Simulation summary

## Sr2CuTaO6 in I4/m
HSE06 results
magnetic moment per formula unit: 0.00 μB

## Si3C2 in #141
r2SCAN+rVV10 results
magnetic moment per formula unit: 0.00 μB

## Ta2SnZr4O14 in #15
r2SCAN results
magnetic moment per formula unit: 0.00 μB

## SnTa8 in #148
r2SCAN results
magnetic moment per formula unit: 0.00 μB

## FePdMn2N in P4/mmm
PBEsol results
remark: another spin order may be lower
magnetic moment per formula unit: 7.92 μB

## IrLaF7 in #14
r2SCAN results
magnetic moment per formula unit: 0.00 μB

## SnGaCo4Mn2 in #166
PBEsol results
magnetic moment per formula unit: 9.10 μB

## LuSI in R-3m
vdW-DF-cx results
magnetic moment per formula unit: 0.00 μB

## CuCs2O2 in #135
r2SCAN+rVV10 results
magnetic moment per formula unit: 0.00 μB

## Sc2CuAl3 in Cmcm
r2SCAN results
magnetic moment per formula unit: 0.00 μB

## USiS in #129
PBEsol+SOC results
remark: other calculations of this phase find no net moment
magnetic moment per formula unit: 1.25 μB

## Ru2CaGe2 in #129
r2SCAN results
magnetic moment per formula unit: 0.00 μB

## RhSnCl5 in P21/c
HSEsol results
magnetic moment per formula unit: 0.00 μB

## Cs2NaZrI6 in C2/m
r2SCAN+rVV10 results
magnetic moment per formula unit: 0.00 μB

## Sn6Pt4CoMg4 in #160
PBE results
magnetic moment per formula unit: 0.01 μB

## CdErCsTe3 in #63
r2SCAN results
remark: 4f moments left out
magnetic moment per formula unit: 0.00 μB